DFT results

compound; symmetry; system; theory; remark; result
wurtzite-stannite Cu2ZnGeS4; Pmn21; N replacing S, on the 2a site, fractional coordinates 0, 0.68, 0.36; r²SCAN with HSE06 band edges; further charges may be stable; "zero phonon line (electron capture at charge 0) 1.23 eV; relaxation energy (electron capture at charge 0) 0.16 eV; mean phonon energy (electron capture at charge 0) 37 meV; lower bound on the Huang Rhys factor (electron capture at charge 0) 4.2; classical barrier to nonradiative capture (electron capture at charge 0) 1.84 eV; emission peak if radiative (electron capture at charge 0) 1.08 eV"
Cs6Au2OBr2; C2/m; -; r²SCAN+rVV10; -; computed band gap 1.82 eV
Mg2ScTaO6; R3; at 600 K; r2SCAN; -; "cubic forces at classical thermal displacements percent of harmonic 20; four phonon percent of heat carrying phonons scattering 6; tunnelling percent of conductivity 16"
La3MnIn3Ge2; P-62m; -; r2SCAN; -; states at the Fermi level per eV per atom of its element (Ge 4p) 0.13